Cs2KScF6 (Fm-3m, No. 225) | r2SCAN0 | theoretical smallest direct gap 10.51 eV | ρ_calc 4.03 g/cm³ | E_compound − E_competing phases -40 meV per atom
KGaSe2 (I4/mcm, No. 140) | HSE06 hybrid DFT | theoretical smallest direct gap 3.28 eV
Tl2O (R-3m) | r2SCANh | theoretical smallest direct gap 1.18 eV | theoretical band-gap energy (incl. SOC) 1.06 eV | ρ_calc 9.79 g/cm³ | E_compound − E_competing phases -94 meV per atom; vs measured: density = 10.36 g/cm³ (rhombohedral)
K2NaInP2 (Ibam, No. 72) | HSE06 hybrid DFT | theoretical smallest direct gap 1.83 eV
Sr2NF (R-3m, No. 166) | HSE06 hybrid DFT | theoretical smallest direct gap 2.77 eV
TlCuSc2Se4 (R3m) | HSE06 hybrid DFT | theoretical smallest direct gap 2.16 eV
AcBiO2Se (Cm, No. 8) | HSE06 hybrid DFT | theoretical smallest direct gap 2.64 eV
Fe3Mo2O10 (P-1, No. 2) | r2SCAN+U | theoretical smallest direct gap 1.16 eV